According to GFN1-xTB (tight binding), In2PAs (P3m1) has a unit cell volume of 109.0 Å³ and a number of atoms in the cell of 4.